orthorhombic Cu2ZnGeSe2S2 (space group Pmn21, No. 31), holes by r2SCAN+SOC (remark: The undoped crystal's own electrons and holes change the coefficient by 10 μV/K or more up to 10¹⁸ per cm³ at 600 K and up to 10¹⁹ at 900 K, and the second set's often at heavier doping and lower temperature too. Those values, of which some even have their sign reversed, hang on the gap, and on giving electrons and holes the same relaxation time. r2SCAN usually makes a gap too narrow. HSE06 gives these bands a gap of 1.45 eV) -> 300 K Seebeck coefficient when doped to 1e+18 carriers per cubic centimeter 468 uV/K, 300 K Seebeck coefficient when doped to 1e+19 carriers per cubic centimeter 275 uV/K, 300 K Seebeck coefficient when doped to 1e+20 carriers per cubic centimeter 114 uV/K, 300 K Seebeck coefficient when doped to 1e+21 carriers per cubic centimeter 55 uV/K
tetragonal K3O4Br (space group I4/mmm, No. 139) by r²SCAN -> ΔE_f -1.06 eV per atom
LiNbO2 (space group R3m) by r²SCAN -> specific heat c_v at 298 K 0.561 J/g·K
orthorhombic MgZn2SeTe2 (space group Imm2, No. 44) by r²SCAN -> wavenumber of the lowest-lying optical phonon at the Brillouin zone centre (negative if imaginary) 57.27 cm⁻¹, average ε_∞ 6.381, directionally averaged long-wavelength refractive index 2.526
cubic ScCu4Ag (space group F-43m, No. 216) by r²SCAN -> ΔE_f -0.21 eV per atom
cubic TiCu3S4 (space group P-43m, No. 215) by MACE-MPA-0 (machine-learned potential) -> wavenumber of the lowest-lying optical phonon at the Brillouin zone centre (negative if imaginary) 81.64 cm⁻¹
monoclinic RbK3N4F2 (space group Cm, No. 8), pressure: 5 GPa by PET-MAD-S 1.6 (machine-learned potential) -> average volume per atom 16.6 Å³ per atom
rhombohedral NaErSe2 (space group R-3m, No. 166), temp. 300 K by r²SCAN -> a-axis κ_ph within one 100 nm crystallite 3.5 W m⁻¹ K⁻¹, lattice thermal conductivity κ_L of an individual 100 nm crystallite along the b axis 3.5 W m⁻¹ K⁻¹, κ_L ∥ c (within one 100 nm grain) 1.1 W m⁻¹ K⁻¹
Mg2Rh (space group Pnma) by r²SCAN -> ρλ along the worst axis 16.4 ×10⁻¹⁶ Ω m²
orthorhombic MgGe2Se3 (space group Immm, No. 71) by HSE06+SOC -> ratio of electrical conductivity to relaxation time at 600 K without doping 0.0018 ×10¹⁸ per Ω m s, ratio of electrical conductivity to relaxation time at 900 K without doping 0.064 ×10¹⁸ per Ω m s
tetragonal FeON (space group I4/mmm, No. 139) by r²SCAN -> EFG tensor eigenvalue V_zz for Fe -8.45 ×10²¹ V/m², Fe-site field-gradient asymmetry parameter 0.07, EFG tensor eigenvalue V_zz for O -4.56 ×10²¹ V/m², O-site field-gradient asymmetry parameter 0.06, size of the O NMR quadrupolar coupling C_Q 2.83 MHz, highest nuclear quadrupole resonance frequency of oxygen 0.847 MHz
Si5Ge6C (space group P3m1) by r²SCAN -> reflectance R at λ = 589 nm 37.73 %, optical constant n at 589 nm 4.145, imaginary refractive index (589 nm) 0.392, optical constant n at 193 nm 1.140, imaginary refractive index (193 nm) 2.857
monoclinic FeIr2 (space group P21/m, No. 11) by r²SCAN -> average DOS within approximately ±0.4 eV of the Fermi level 0.815 states/eV per atom, max. atomic spin moment m_s 2.965 μB
monoclinic MgWO4 (space group P2/c, No. 13) by r²SCAN -> Fröhlich effective mass for holes 2.5 m0, m_e* (Fröhlich model) 2.2 m0
tetragonal Zr2PdIn (space group P4/mmm, No. 123) by r²SCAN -> EFG tensor eigenvalue V_zz for Zr 1.04 ×10²¹ V/m², Zr-site field-gradient asymmetry parameter 0.00, size of the Zr NMR quadrupolar coupling C_Q 4.43 MHz, highest nuclear quadrupole resonance frequency of zirconium 1.33 MHz, EFG tensor eigenvalue V_zz for Pd -1.46 ×10²¹ V/m², Pd-site field-gradient asymmetry parameter 0.00
triclinic In4Ga (space group P-1, No. 2) by r²SCAN -> bulk modulus B_0 41 GPa
orthorhombic CrOBr2 (space group Immm, No. 71) by HSE -> calculated energy gap for one spin direction 2.97 eV
orthorhombic BaMgAs2 (space group Fmm2, No. 42) by r2SCAN+rVV10 -> reflectance dip wavelength 550 nm, reflectivity at the dip wavelength 27 %
tetragonal Ti2RuCu (space group P4/mmm, No. 123) by r²SCAN -> CIELAB lightness L* 75, a* coordinate in CIELAB color space 2, CIE b* 2, chroma in the CIE L*a*b* colour space 3
Pd2Cu3Ag2 (space group C2/m) by r²SCAN -> ⟨ε_2^inter⟩ (800–2500 nm) 25
triclinic MgHgSi2As3P (space group P1, No. 1) by r²SCAN -> wavenumber of the lowest-lying optical phonon at the Brillouin zone centre (negative if imaginary) 50.71 cm⁻¹
cubic BP (space group Fm-3m, No. 225) by HISS -> average DOS within approximately ±0.2 eV of the Fermi level 0.329 states/eV per atom, Fermi velocity averaged over the Fermi surface 12.49 10⁵ m/s
interface of In0.25Al0.0625Ga0.6875Sb with In0.125Ga0.875As0.3125Sb0.6875 grown on InAs(110) by HSE06+SOC -> CBO (In0.125Ga0.875As0.3125Sb0.6875 − In0.25Al0.0625Ga0.6875Sb) -0.447 eV, VBO (In0.25Al0.0625Ga0.6875Sb − In0.125Ga0.875As0.3125Sb0.6875) 0.210 eV, calculated band gap E_g of In0.25Al0.0625Ga0.6875Sb 0.523 eV, calculated band gap E_g of In0.125Ga0.875As0.3125Sb0.6875 0.285 eV
trigonal LaGa3Al2 (space group P-3m1, No. 164) by GGA-PBEsol (remark: doubtful: two programs disagree under PBEsol) -> free-carrier plasma energy averaged over all directions 4.811 eV, Drude plasma frequency for light polarized along c 2.739 eV, ρλ along the c-axis 46.85 10⁻¹⁶ Ω m²
tetragonal TiV2O6(210) surface (space group P42/mnm, No. 136) by r²SCAN -> specific surface energy 0.73 J/m^2
monoclinic Tl2HgI8 (space group C2/m, No. 12) by r2SCAN+rVV10 -> average atomic basin volume of mercury from Bader analysis 23.3 Å3, average atomic basin volume of thallium from Bader analysis 26.7 Å3, average atomic basin volume of iodine from Bader analysis 47.8 Å3
trigonal Y3Co2(0001) surface (space group P-3m1, No. 164), film thickness 11.6 Å by PBEsol+DMFT -> max. long-lived d moment (PM state) 0.114 μB, max. instantaneous d moment 1.416 μB, QP mass enhancement 1.124
trigonal Li2ZrN2 (space group P-3m1, No. 164) by r²SCAN -> mass density 4.37 g/cm³, energy above the convex hull of competing phases -114 meV/atom, E_coh 5.00 eV per atom
trigonal Cu2Pt(NH3)2(CN)6 (space group P-3m1, No. 164) by r2SCAN+rVV10 -> distance to the convex hull 263 meV/atom, E_coh 4.83 eV per atom, mass density 2.88 g/cm³, DFT+SOC formation energy 0.086 eV per atom
Ho2ZnS4 (space group Pnma) by r²SCAN -> averaged Ho self-IFC 131 N/m, averaged Zn self-IFC 106 N/m, averaged S self-IFC 119 N/m
orthorhombic IrCo5Pt2 (space group Amm2, No. 38) by PBEsol+DMFT -> max. long-lived d moment (PM state) 1.294 μB, max. instantaneous d moment 1.784 μB, QP mass enhancement 2.393
tetragonal ThRuAsN (space group P4/nmm, No. 129) by r²SCAN -> total DOS at the Fermi energy calculated with SOC 0.24 per eV per atom